First-principles data

PBEsol+DMFT gives GaCo<sub>2</sub>Nb [I4/mmm] an electronic heat capacity coefficient of 28.432 mJ/(mol K²).
r2SCAN gives BiPd<sub>2</sub>Ca<sub>2</sub> [Immm] a formation energy relative to the convex hull of 48 meV/atom, an atomisation energy per atom of 3.72 eV per atom, a total DOS at the Fermi energy of 0.37 per eV per atom, an unrenormalized Sommerfeld coefficient γ<sub>0</sub> of 4.40 mJ/(mol K²), a ρ of 7.09 g/cm³ and a formation energy with SOC of -0.769 eV per atom.